DFT results

monoclinic AuBr3FKRb (No. 6) by r2SCAN meta-GGA → unit-cell volume (7 atoms) 211.1 Å³
NaFeO2 (Pna21) by r2SCAN meta-GGA → unit-cell volume (16 atoms) 214.4 Å³, volume per atom 13.40 Å³
tetragonal InN4Sc2Y (No. 139) by optB88-vdW → unit-cell volume (Z = 2) 205.8 Å³
monoclinic Ag8Cd4FeS4Se12Sn3 (No. 8) by r²SCAN+rVV10 → unit-cell volume (Z = 2) 1666 Å³
orthorhombic AlNi2Pt3 (No. 65) by EAM (force field) → unit-cell volume (Z = 4) 322.7 Å³
HfZr2Ge3Sb2Te (P4/nmm) by r²SCAN+rVV10 → unit-cell volume 378.5 Å³, number of atoms in the cell 18, volume per atom 21.03 Å³
SbBP2 (R3m) by PET-OMat-S (machine-learned potential) → unit-cell volume (hexagonal axes) 235.8 Å³, number of atoms in the cell 12, volume per atom 19.65 Å³
monoclinic Cl15Eu8F (No. 6) by r²SCAN+rVV10 → unit-cell volume 571.4 Å³, number of formula units Z 1
CrSi2-type niobium digermanide by r2SCAN meta-GGA → unit-cell volume (Z = 3) 145.5 Å³
orthorhombic FeSiV2 (No. 40) by r2SCAN meta-GGA → unit-cell volume (Z = 4) 192.8 Å³, volume per atom 12.05 Å³
B2 AuSc by r²SCAN+rVV10 → unit-cell volume 38.26 Å³, number of atoms in the cell 2
trigonal CsLi11Nb12O24 (No. 147) by r2SCAN meta-GGA → unit-cell volume 510.7 Å³, number of atoms in the cell 48, volume per atom 10.64 Å³
monoclinic AlCu2O4Sc (No. 10) by DFT-LDA → unit-cell volume 87.36 Å³, number of atoms in the cell 8
Ba3P2O8 (R-3m) by PET-OMAD-S (machine-learned potential) → unit-cell volume (hexagonal axes, Z = 3) 566.5 Å³
tetragonal Ba2CuO6U (No. 87) by r2SCAN meta-GGA → unit-cell volume 297.3 Å³, number of atoms in the cell 20
rhombohedral LuN2Zr (No. 166) by MS0 → unit-cell volume (hexagonal axes, Z = 3) 150.5 Å³
cubic K2HfBr6 (potassium hexabromohafnate) (No. 225) by r²SCAN+rVV10 → unit-cell volume 1149 Å³, number of atoms in the cell 36
MgY2SiO6 (I4/m) by HSE06 hybrid DFT → unit-cell volume (Z = 2) 202.1 Å³
monoclinic Ca7Pd4Sr3 (No. 12) by r2SCAN meta-GGA → unit-cell volume 881.2 Å³, number of formula units Z 2
zircon-type yttrium orthovanadate by r2SCAN meta-GGA → unit-cell volume 319.4 Å³, number of formula units Z 4
orthorhombic Bi2Zr3 (No. 62) by r²SCAN+rVV10 → unit-cell volume (Z = 4) 496.2 Å³
Laves phase Bi2Rb by MS2 → unit-cell volume (Z = 8) 855.8 Å³
tetragonal CaEu2H6 (No. 139) by r²SCAN+rVV10 → unit-cell volume (18 atoms) 252.4 Å³, volume per atom 14.02 Å³
hexagonal AsHLiSc (No. 187) by DFT (PBE) → unit-cell volume (Z = 1) 51.40 Å³
hexagonal BeCaSi (No. 194) by DFT (PBE) → unit-cell volume 113.7 Å³, number of atoms in the cell 6
monoclinic Ag2BaS2SiTe2 (No. 5) by DFT (PBEsol) → unit-cell volume (16 atoms) 416.2 Å³
trigonal AlAsBBi (No. 156) by DFT-LDA → unit-cell volume (Z = 1) 78.85 Å³
hexagonal Cu3Hf4K5O12 (No. 189) by HSEsol → unit-cell volume (24 atoms) 346.3 Å³
orthorhombic MgO2Sn (No. 38) by rev-vdW-DF2 → unit-cell volume (8 atoms) 111.4 Å³, volume per atom 13.92 Å³
tetragonal Pt4Te (No. 114) by PET-OMat-S (machine-learned potential) → unit-cell volume 177.9 Å³, number of formula units Z 2, volume per atom 17.79 Å³
orthorhombic FS2Ta (No. 74) by r2SCAN meta-GGA → unit-cell volume (16 atoms) 370.3 Å³, volume per atom 23.14 Å³
Y4PN3 (Pm-3m) by DFT (PBE) → unit-cell volume (8 atoms) 135.4 Å³